Task: estimate the r2SCAN result for KNa3Ag2P2 (space group Pm).
Answer: conduction-band effective mass 0.29 mₑ

Task: estimate the r2SCAN+U result for Mn3Cr3W2O16 (space group P1).
Answer: conduction-band effective mass 7.70 mₑ

Q: What does r2SCAN+U give for KAlVF6 (space group Imma)?
A: The conduction-band effective mass is 0.60 mₑ.

Q: What does r2SCAN give for BeCdHg3S5 (space group R3m)?
A: The conduction-band effective mass is 0.09 mₑ.

Q: What does r2SCAN give for Sr3Al2TiO8 (space group P-3m1)?
A: The conduction-band effective mass is 5.20 mₑ.

Q: What does r2SCAN give for CaZn2TcN4 (space group Pmn2_1)?
A: The conduction-band effective mass is 3.60 mₑ.

Task: estimate the LDA result for NaIrS2 (space group R-3m).
Answer: conduction-band effective mass 0.34 mₑ

Q: What does r2SCAN give for NaGdFeH6 (space group F-43m)?
A: The conduction-band effective mass is 1.20 mₑ.

Task: estimate the r2SCAN+rVV10 result for RbAlP2S7 (space group C2).
Answer: conduction-band effective mass 1.30 mₑ

Task: estimate the rMGGAC result for Na2CdGeO4 (space group I-4).
Answer: conduction-band effective mass 0.38 mₑ

Task: estimate the PBEsol result for corundum-type In2O3 (space group R-3c) (applied [0001]–[1-100] shear of +2.25%) (remark: doubtful: the differences between the cells may be largely numerical noise or rounding).
Answer: conduction-band effective mass 0.15 mₑ
Experimentally, unstrained In2O3 (Ia-3) has an electron mass of 0.3 m_e (density-of-states).

Q: What does PBEsol+D3 give for Al2In2SnO8 (space group C2/m)?
A: The conduction-band effective mass is 0.29 mₑ.